MACE-MPA-0 (machine-learned potential) gives CoPtLu2Sb2 [R3m] a unit cell volume (hexagonal axes) of 389.1 Å³ and a number of formula units Z of 3.
DFT (LDA) gives Mo2CSi [Imm2] a unit cell volume of 92.54 Å³ and a number of atoms in the cell of 8.
MACE-MPA-0 (machine-learned potential) gives WZrLi2O6 [R3] a unit cell volume (hexagonal axes, 30 atoms) of 338.6 Å³.
DFT-r2SCAN gives Pt7Sb [Fm-3m] a unit cell volume of 509.1 Å³, a number of atoms in the cell of 32 and a volume per atom of 15.91 Å³.
DFT-r2SCAN gives CdRhTeO6 [P-31c] a unit cell volume (18 atoms) of 223.4 Å³.
DFT-r2SCAN predicts that TiPdCa2O6 [C2/m] has a unit cell volume of 221.6 Å³ and a number of formula units Z of 2.
DFT-HSE06 gives SbAs3N4O4 [P1] a unit cell volume of 196.9 Å³ and a number of atoms in the cell of 12.
DFT-r2SCAN predicts that MnOF [P4_12_12] (remark: not the ground state) has a unit cell volume (12 atoms) of 128.1 Å³ and a volume per atom of 10.67 Å³.
MACE-MPA-0 (machine-learned potential) predicts that In4TeSeS2 [Fmm2] has a unit cell volume (32 atoms) of 958.7 Å³.
DFT-PBEsol predicts that chalcopyrite TlAgSe2 has a unit cell volume (Z = 4) of 454.4 Å³.
DFT-r2SCAN gives TaCsAs2 [I-42d] a unit cell volume (16 atoms) of 609.7 Å³.
DFT-r2SCAN predicts that CsCl-type OsHf has a unit cell volume of 34.14 Å³ and a number of atoms in the cell of 2.
DFT-PBEsol gives V3CrP4 [Pm] a unit cell volume (Z = 1) of 101.0 Å³.
DFT-r2SCAN gives Cr4NbHf [F-43m] a unit cell volume (24 atoms) of 340.1 Å³.
MEAM (force field) predicts that PdCo [Pmma] has a unit cell volume (Z = 2) of 51.51 Å³.
DFT-r2SCAN gives MgGe4O9 [P321] a unit cell volume (42 atoms) of 483.4 Å³.
PET-MAD-S 1.6 (machine-learned potential) gives Ga2Ti3N [P4_132] a unit cell volume of 320.1 Å³ and a number of atoms in the cell of 24.
DFT-r2SCAN predicts that Ca5Hg3 [I4/mcm] has a unit cell volume of 981.4 Å³ and a number of atoms in the cell of 32.
SCAN+rVV10 predicts that Pb2GeSiP4 [I-4] has a unit cell volume of 366.0 Å³, a number of formula units Z of 2 and a volume per atom of 22.87 Å³.
PET-OMat-S (machine-learned potential) gives Sc2CrCo9 [P4/mmm] a unit cell volume of 143.9 Å³ and a number of formula units Z of 1.
r2SCAN+U, at 300 K with vibrations gives Be3Mn4Si3O12S [P-43n] a unit cell volume of 575.9 Å³, a number of formula units Z of 2 and a volume per atom of 12.52 Å³.
DFT-r2SCAN gives Cr2NiTe4 [Fd-3m] a unit cell volume (Z = 8) of 1363 Å³ and a volume per atom of 24.34 Å³.
PET-OMat-S (machine-learned potential) gives In4CrMgSe8 [R3m] a unit cell volume (hexagonal axes) of 1110 Å³, a number of formula units Z of 3 and a volume per atom of 26.44 Å³.
rev-vdW-DF2 predicts that CrWS4 [P-6m2] has a unit cell volume (6 atoms) of 102.2 Å³.